Sr2(CN2)Cl2 (C2/m), O on N's site by r²SCAN with HSE06 band edges (remark: further charges may be stable) -> number of unpaired spins in charge state +1 0.00, number of unpaired spins in charge state 0 1, number of unpaired spins in charge state -1 0.00
ordered Sr0.5Ca0.5Se (P4/nmm, no. 129), La replacing Sr by r²SCAN+rVV10 with HSE06 band edges (remark: further charges may be stable) -> number of unpaired spins in charge state +1 0.00, number of unpaired spins in charge state 0 1
Li7TaO6 (R3), Ta on Li's site, site 3a at 0 0 0 by r²SCAN with HSE06 band edges -> number of unpaired spins in charge state +4 0.00, number of unpaired spins in charge state +3 1, number of unpaired spins in charge state +2 0.00, number of unpaired spins in charge state +1 1, number of unpaired spins in charge state 0 0.00, number of unpaired spins in charge state -1 1
ordered CuAlSe1.5S0.5 (C2, no. 5), Al monovacancy by r²SCAN with HSE06 band edges -> number of unpaired spins in charge state -2 1, number of unpaired spins in charge state -3 0.00
orthorhombic perovskite lead zirconium oxide (Pbam, no. 55), Fe replacing Zr by r²SCAN with HSE06 band edges (remark: further charges may be stable) -> number of unpaired spins in charge state +1 3, number of unpaired spins in charge state 0 4, number of unpaired spins in charge state -1 5, number of unpaired spins in charge state -2 4
Ca2NF (calcium nitride fluoride) (Fd-3m, no. 227), Mn replacing Ca by r²SCAN with HSE06 band edges -> number of unpaired spins in charge state +3 0.00, number of unpaired spins in charge state +2 3, number of unpaired spins in charge state -1 4, number of unpaired spins in charge state -2 5, number of unpaired spins in charge state -3 4
LiBa2ReN4 (P2_1/m, no. 11), N interstitial by r²SCAN with HSE06 band edges -> number of unpaired spins in charge state +1 0.00, number of unpaired spins in charge state 0 1, number of unpaired spins in charge state -1 0.00
tetragonal copper cadmium germanium selenide, Sb replacing Ge by r²SCAN with HSE06 band edges -> number of unpaired spins in charge state +1 0.00, number of unpaired spins in charge state 0 1
clinopyroxene CaZnGe2O6, Zn monovacancy by r²SCAN with HSE06 band edges -> number of unpaired spins in charge state +3 1, number of unpaired spins in charge state +2 0.00, number of unpaired spins in charge state +1 1, number of unpaired spins in charge state 0 0.00, number of unpaired spins in charge state -1 1, number of unpaired spins in charge state -2 0.00
AgNb3O8 (Ibam), W on Nb's site, site 8j at 0.24 0.23 0 by r²SCAN with HSE06 band edges -> number of unpaired spins in charge state +1 0.00, number of unpaired spins in charge state 0 1
ordered AgIn0.5Al0.5Te2 (I-4, no. 82), Te monovacancy by r²SCAN+rVV10 with HSE06 band edges -> number of unpaired spins in charge state +2 0.00, number of unpaired spins in charge state 0 0.00, number of unpaired spins in charge state -1 1, number of unpaired spins in charge state -2 0.00
Ba2B4Se13 (P2_1/c, no. 14), B monovacancy, crystallographic site 4e, x/a = 0.48, y/b = 0.73, z/c = 0.4 by r²SCAN with HSE06 band edges (remark: further charges may be stable) -> number of unpaired spins in charge state +1 0.00, number of unpaired spins in charge state 0 1, number of unpaired spins in charge state -1 0.00, number of unpaired spins in charge state -2 1
alpha-zinc pyrovanadate (C2/c, no. 15), Mn replacing Zn by r²SCAN with HSE06 band edges -> number of unpaired spins in charge state +2 3, number of unpaired spins in charge state +1 4, number of unpaired spins in charge state 0 5
ZnSiAsP (I2_12_12_1, no. 24), As monovacancy by r²SCAN with HSE06 band edges -> number of unpaired spins in charge state +1 0.00, number of unpaired spins in charge state 0 1, number of unpaired spins in charge state -1 0.00
orthorhombic SiAs2 (Pbam), O on As's site, site 4g at 0.17 0.29 0 by r²SCAN+rVV10 with HSE06 band edges -> number of unpaired spins in charge state +1 0.00, number of unpaired spins in charge state 0 1, number of unpaired spins in charge state -1 0.00
Ag2MgGeS4 (I-4), Al on Mg's site by r²SCAN with HSE06 band edges -> number of unpaired spins in charge state +1 0.00, number of unpaired spins in charge state 0 1, number of unpaired spins in charge state -1 0.00
Sr(NO3)2 (Pa-3), Na on Sr's site by r²SCAN with HSE06 band edges (remark: further charges may be stable) -> number of unpaired spins in charge state 0 1, number of unpaired spins in charge state -1 0.00
zircon-type yttrium arsenate, O monovacancy by r²SCAN with HSE06 band edges (remark: further charges may be stable) -> number of unpaired spins in charge state +2 0.00, number of unpaired spins in charge state +1 1, number of unpaired spins in charge state 0 0.00
Sr3(BO3)P (P63/mmc), P on B's site by r²SCAN with HSE06 band edges (remark: further charges may be stable) -> number of unpaired spins in charge state +1 1, number of unpaired spins in charge state 0 0.00
clinocervantite (antimony(III,V) oxide), F replacing O, Wyckoff position 8f (0.19, 0.45, 0.68) by r²SCAN with HSE06 band edges -> number of unpaired spins in charge state +1 0.00, number of unpaired spins in charge state 0 1, number of unpaired spins in charge state -1 0.00
CsCuS4 (P212121), interstitial H by r²SCAN+rVV10 with HSE06 band edges -> number of unpaired spins in charge state +1 0.00, number of unpaired spins in charge state 0 1, number of unpaired spins in charge state -1 0.00
RbSbS2 (P-1, no. 2), N replacing S, atomic position 2i: 0.29, 0.38, 0.62 by r²SCAN+rVV10 with HSE06 band edges -> number of unpaired spins in charge state +2 1, number of unpaired spins in charge state +1 0.00, number of unpaired spins in charge state 0 1, number of unpaired spins in charge state -1 0.00
anatase titania, Mo at an interstitial site by r²SCAN with HSE06 band edges (remark: further charges may be stable) -> number of unpaired spins in charge state +6 0.00, number of unpaired spins in charge state +5 1, number of unpaired spins in charge state +4 2, number of unpaired spins in charge state +3 1
B-tantalum(V) oxide, Au replacing Ta by r²SCAN with HSE06 band edges -> number of unpaired spins in charge state +3 1, number of unpaired spins in charge state +2 0.00, number of unpaired spins in charge state +1 1, number of unpaired spins in charge state 0 0.00, number of unpaired spins in charge state -1 1, number of unpaired spins in charge state -2 0.00
SrZrF6 (strontium hexafluorozirconate) (Cmme, no. 67), F interstitial by r²SCAN with HSE06 band edges -> number of unpaired spins in charge state +1 0.00, number of unpaired spins in charge state 0 1, number of unpaired spins in charge state -1 0.00
CaIn2F8 (C2/m, no. 12), F interstitial by r²SCAN with HSE06 band edges -> number of unpaired spins in charge state +1 0.00, number of unpaired spins in charge state 0 1, number of unpaired spins in charge state -1 0.00
SrGa2O4 (strontium gallate) (P2_1/c, no. 14), O interstitial by r²SCAN with HSE06 band edges -> number of unpaired spins in charge state +1 1, number of unpaired spins in charge state 0 0.00, number of unpaired spins in charge state -1 1, number of unpaired spins in charge state -2 0.00